Formula & Symmetry & System & Method & Remark & Result \\
\hline
amorphous O$_{71.43}$Ta$_{28.57}$ & - & copper substitutional on tantalum, mean over sites & DFT-HSE06 & this method missed its lab check; a learned potential made the glass; often inside a band & E$_{t}$ − E$_{V}$, vertical transition -3 → -4 5.19 eV; -3 → -4 charge transition level below the conduction band bottom, atoms fixed in the relaxed structure of charge state -3 -0.30 eV \\
Zr$_{5}$CdPb$_{3}$ & #193 & - & DFT-r2SCAN & - & electronic DOS at the Fermi energy 0.67 per eV per atom \\
calcium dioxide (CaO$_{2}$) & #139 & - & GW (G₀W₀@r2SCAN) & - & calculated band gap 6.42 eV \\
RbCdMnCl5 & C2/c & - & r2SCAN+U+rVV10 shifted to the HSE06 gap & - & refractive index extrapolated to infinite wavelength 1.71; electronic part of the relative permittivity (ε$_{el}$) 2.93; index of refraction at 589 nm 1.74; optical birefringence (λ → ∞) 0.030; birefringence value (Δn) at λ = 589 nm 0.033; V-number 36 \\